First-principles data

compound & symmetry & theory & result \\
\hline
face-centered cubic Hf & - & DFT-PBE & unit cell volume 90.32 Å³; number of atoms in the cell 4 \\
Ag$_{2}$Pd$_{6}$La$_{3}$ & Im$\bar{3}$m & DFT-r2SCAN & unit cell volume (Z = 4) 938.1 Å³ \\
SnIrRuMg & F$\bar{4}$3m & PET-OMat-S (machine-learned potential) & unit cell volume (16 atoms) 254.8 Å³; volume per atom 15.93 Å³ \\
CoSiTe & P2$_{1}$/c & r2SCAN+rVV10 & unit cell volume 202.4 Å³; number of atoms in the cell 12; volume per atom 16.87 Å³ \\
1T-ZrS$_{2}$ & - & r2SCAN+rVV10 & unit cell volume (3 atoms) 68.55 Å³ \\
TlOF & P$\bar{4}$3m & DFT-r2SCAN & unit cell volume 162.0 Å³; number of formula units Z 4 \\
Sn2In2Te5 & Cm & DFT-r2SCAN & unit cell volume (18 atoms) 587.3 Å³; volume per atom 32.63 Å³ \\
L10 NiPt & P4/mmm & EAM (force field) & unit cell volume 25.22 Å³; number of formula units Z 1 \\
TaBiTe$_{4}$ & P$\bar{6}$m2 & PBE+D3(BJ) & unit cell volume (Z = 1) 170.1 Å³; volume per atom 28.35 Å³ \\
VNb$_{2}$Si$_{2}$ & P4/mbm & SCAN & unit cell volume (Z = 2) 150.1 Å³; volume per atom 15.01 Å³ \\
Cs2C7N10 & P1 & r2SCAN+rVV10 & unit cell volume 278.0 Å³; number of formula units Z 1 \\
CdCu$_{2}$GeO$_{4}$ & I4mm & DFT-PBEsol & unit cell volume 191.1 Å³; number of atoms in the cell 16 \\
MgMoF6 & P-31c & DFT-r2SCAN & unit cell volume 202.8 Å³; number of formula units Z 2; volume per atom 12.67 Å³ \\
KCs$_{2}$SbF$_{6}$ & P4/nmm & r2SCAN+rVV10 & unit cell volume (Z = 2) 422.6 Å³ \\
NiNbZrP & P2$_{1}$/m & DFT-r2SCAN & unit cell volume (8 atoms) 124.1 Å³; volume per atom 15.52 Å³ \\
ordered CdTe$_{0.75}$Se$_{0.25}$ & P$\bar{4}$3m & DFT-r2SCAN & unit cell volume (8 atoms) 268.8 Å³ \\